Simulation summary

Within r²SCAN, Hf2TiIr2In3 in No. 38 is found to have a resistivity–mean free path product along the worst axis of 70.9 ×10⁻¹⁶ Ω m².
Mg2PtAl3 in No. 194 was studied in r²SCAN, where its resistivity–mean free path product along the worst axis equals 17.0 ×10⁻¹⁶ Ω m².